DFT results

CsSbCl6 [R-3] (-1.2% biaxial strain in the (0001) plane) was studied in r2SCAN meta-GGA, where its lowest zone-centre optic mode frequency (negative when imaginary) equals 44.36 cm⁻¹, its one-third of the trace of the high-frequency dielectric tensor equals 2.932, its orientationally averaged refractive index in the long-wavelength limit equals 1.712 and its double refraction (ne − no) equals 0.019.
Sn4Zn2S3Se3 [P3m1] (on the lattice of Hg4Zn2S3Se3) was studied in PET-OMAD-S (machine-learned potential), where its lowest zone-centre optic mode frequency (negative when imaginary) equals -50.60 cm⁻¹.
YCu2Al3 [P6/mmm] was studied in AM05, where its lowest zone-centre optic mode frequency (negative when imaginary) equals 122.0 cm⁻¹.
Ru3Al5 [Pmm2] was studied in PET-MAD-S 1.6 (machine-learned potential), where its lowest zone-centre optic mode frequency (negative when imaginary) equals 54.10 cm⁻¹.
Within DFT-LDA, Ta2Pt2AlIn [P-4m2] is found to have a lowest zone-centre optic mode frequency (negative when imaginary) of 110.4 cm⁻¹.
Within PET-OMat-S (machine-learned potential), Y2RuPdZn [Imm2] is found to have a lowest zone-centre optic mode frequency (negative when imaginary) of 101.8 cm⁻¹.
Within GGA-PBEsol, ZrAg5Ga [P4/mmm] is found to have a lowest zone-centre optic mode frequency (negative when imaginary) of 66.26 cm⁻¹, a phonon-limited in-plane resistivity ρab at room temperature of 53.49 μΩ-cm, a phonon contribution to the c-axis resistivity at room temperature of 58.86 μΩ-cm, a dimensionless electron–phonon coupling λel-ph of 0.970 and an electron MFP at room temperature of 2.177 nm.
Within GGA-PBEsol, CrB-type scandium monosilicide (at 5 GPa) is found to have a lowest zone-centre optic mode frequency (negative when imaginary) of 196.5 cm⁻¹.
Within PET-OMAD-S (machine-learned potential), L12 Ni3Sn [Pm-3m] (+0.8% uniaxial strain along [001]) is found to have a lowest zone-centre optic mode frequency (negative when imaginary) of 144.3 cm⁻¹.
Within vdW-DF3-opt2, InSiS3 [P-31m] (+0.5% biaxial strain in the (0001) plane) is found to have a lowest zone-centre optic mode frequency (negative when imaginary) of 45.34 cm⁻¹.
Sr2In2Si2PN5 [P1] was studied in MACE-MPA-0+D3(BJ) (machine-learned potential), where its lowest zone-centre optic mode frequency (negative when imaginary) equals 63.20 cm⁻¹.
CdHg3Te4 [R3m] (at 1 GPa) was studied in PET-MAD-S 1.6 (machine-learned potential), where its lowest zone-centre optic mode frequency (negative when imaginary) equals 11.76 cm⁻¹.